Calculated properties

Task: estimate the r2SCAN+rVV10 result for defect chalcopyrite CdAl₂Te₄ (evaluated at temperature T = 300 K).
Answer: 50% quantile of the κ_L-weighted phonon frequency distribution for a 100 nm grain size 36 cm^-1 and 90% quantile of the κ_L-weighted phonon frequency distribution for a 100 nm grain size 93 cm^-1

Q: What does r2SCAN+U+rVV10 give for monoclinic CsTiSnBr₆ (C2)?
A: The effective density of states for holes at T = 300 K is 4e+20 cm^-3, the energy separation to the next valence band of the same spin is 0.29 eV and the depth of the opposite-spin valence-band top below the VBM is 0.24 eV.